DFT results

Crystal  Symmetry  Functional  Result
C18H28N4O2S2Si  P-1, triclinic  r²SCAN+rVV10  elastic tensor component C24 -0.4 GPa; elastic tensor component C25 -1.1 GPa; elastic tensor component C26 0.5 GPa; elastic tensor component C34 2.1 GPa; elastic tensor component C35 -1.9 GPa; elastic tensor component C36 -2.1 GPa
ScHfCoCu  F-43m, cubic  r²SCAN  elastic tensor component C11 181 GPa; elastic tensor component C12 91.5 GPa; elastic tensor component C44 66.9 GPa
Sc2CuZn3  Pmm2, orthorhombic  r²SCAN  elastic tensor component C11 120 GPa; elastic tensor component C12 50.3 GPa; elastic tensor component C13 48.1 GPa; elastic tensor component C22 194 GPa; elastic tensor component C23 62.6 GPa; elastic tensor component C33 198 GPa
Nb4Co5As5  I-4  r²SCAN  elastic tensor component C16 -2.0 GPa
Pd(AsF6)2  P-1, triclinic  r²SCAN+rVV10  elastic tensor component C44 15.1 GPa; elastic tensor component C55 8.5 GPa; elastic tensor component C66 8.7 GPa; elastic tensor component C14 -3.9 GPa; elastic tensor component C15 2.5 GPa; elastic tensor component C16 -8.6 GPa
Zr6NbBi2  P-62m, hexagonal  r²SCAN  elastic tensor component C11 135 GPa; elastic tensor component C12 116 GPa; elastic tensor component C13 70.4 GPa; elastic tensor component C33 136 GPa; elastic tensor component C44 63.9 GPa
La3MgFe8  R3m, rhombohedral  r²SCAN  elastic tensor component C11 137 GPa; elastic tensor component C12 57.9 GPa; elastic tensor component C13 49.9 GPa; elastic tensor component C33 152 GPa; elastic tensor component C44 34.5 GPa; elastic tensor component C14 -9.5 GPa
AgBiF4  I41/amd  r²SCAN  elastic tensor component C11 110 GPa; elastic tensor component C12 67.2 GPa; elastic tensor component C13 64.5 GPa; elastic tensor component C33 139 GPa; elastic tensor component C44 22.8 GPa; elastic tensor component C66 17.9 GPa